According to r2SCAN+rVV10, FrMgP in P4/nmm has a volume per atom of 30.0 Å3/atom.
At the r2SCAN level, MgPtO3 in R3c, #161 (at 600 K) shows a lattice heat conductivity of 16 W/m·K, a κ_lat without phonon-isotope scattering of 16 W/m·K, a phonon thermal conductivity for a grain size of 100 nm of 9.8 W/m·K, a thermal diffusivity of the lattice of 4.5 mm²/s, an isochoric heat capacity Cv of 3.60 MJ/(m³ K) and a Cv-weighted anharmonic phonon linewidth as % of frequency of 1.4.
According to r2SCAN, Ti3In in Pm-3n, #223 (remark: the magnetic order is undecided) has a magnetic moment of 0.00 μB/atom.
At the r2SCAN level, Cu3O3F in P-1, #2 shows a hole effective mass at 20° from [1−11] of 1.3 mₑ, a hole effective mass at 8° from [1−1−1] of 3.7 mₑ and a hole effective mass at 19° from [11−1] of 5.2 mₑ.
According to PET-MAD-S 1.6 (machine-learned potential), Sc2GeS in I-42d, #122 has a formation energy per atom of -1.03 eV atom⁻¹.
According to PET-OMat-S (machine-learned potential), post-perovskite magnesium metasilicate (+2.25% shear strain between [010] and [100]) has a lowest Γ-point phonon frequency excluding acoustic modes (imaginary reported as negative) of 190.8 cm^-1.
At the r2SCAN+rVV10 level, Pt2Bi3 in R-3c, #167 shows a K0 of 90 GPa.
At the r2SCAN level, Sr4RhH7 in C2/m, #12 shows a formation energy per atom of -0.56 eV atom⁻¹.
As measured, HgCl2 (Pnma) has a formation enthalpy of -224.3 kJ/mol (298.15 K). At the r2SCAN+D4 level, HgCl2 (mercury(II) chloride) in Pnma, #62 shows a formation energy per atom of -0.84 eV atom⁻¹.
At the r2SCAN+U level, LiZnNiF6 in P42nm shows a main component Vzz of the EFG tensor at Li of -0.101 ×10²¹ V/m², an electric field gradient asymmetry η at the lithium nucleus of 0.44, a size of the Li NMR quadrupolar coupling CQ of 0.097 MHz, a highest NQR transition frequency for Li of 0.050 MHz, a main component Vzz of the EFG tensor at Zn of -3.51 ×10²¹ V/m² and an electric field gradient asymmetry η at the zinc nucleus of 0.47.
According to r2SCAN+U, Ca2ScWO6 in C2/m, #12 has a me* (DOS) of 2.2 mₑ, an electron effective density of states (Nc) at 300 K of 7.9e+19 per cm³, an energy separation to the next conduction band of the same spin of 0.11 eV, a hole effective mass mp* of 6.2 mₑ, a mh* (DOS) of 12 mₑ and a VB effective density of states at 300 K of 1e+21 per cm³.
At the r2SCAN level, NaGaTeO5 in C2/c, #15 shows an E above hull of 0.0 meV atom⁻¹, a cohesive energy (E_coh) of 4.18 eV atom⁻¹, a D_calc of 5.03 g/cc and a ΔHf (incl. SOC) of -1.626 eV atom⁻¹.
At the r2SCAN level, Be2SnGeP4 in P-4m2, #115 shows a magnetic moment of 0.00 μB/atom.
According to HSE06+SOC, conduction electrons in KAsOF4 in P21/c, #14 has a Seebeck coefficient (1e+18 cm⁻³ doping, 300 K) of -461 μV/K, a Seebeck coefficient (1e+19 cm⁻³ doping, 300 K) of -267 μV/K, a Seebeck coefficient (1e+20 cm⁻³ doping, 300 K) of -104 μV/K and a Seebeck coefficient (1e+21 cm⁻³ doping, 300 K) of -23 μV/K.
At the r2SCAN+rVV10 level, Fm-3m VN(100) on Cmcm Sr3Sn2O7(100) (remark: this method failed a lab check: work of separation) shows a separation work of 0.89 J/m².
At the r2SCAN level, ZrTiRh in Imma, #74 shows a C11 of 232 GPa, a C12 of 72.7 GPa, a C13 of 140 GPa, a C22 of 332 GPa, a C23 of 110 GPa and a C33 of 261 GPa.